First-principles data

| Crystal | Symmetry | Case | Functional | Mean distance from S to its 4 nearest neighbours [Å] | Mean distance from Te to its 4 nearest neighbours [Å] |
|---|---|---|---|---|---|
| Hg₄Zn₂TeSSe₄ | No. 8 | 2 + 2 superlattice | r²SCAN | 2.492 | 2.705 |